DFT results

With r²SCAN, we obtain for Ca5Cu2Sn (space group I4/mcm) a mean Ca Bader volume of 17.4 Å3, a mean Cu Bader volume of 38.2 Å3 and a mean Sn Bader volume of 64.2 Å3.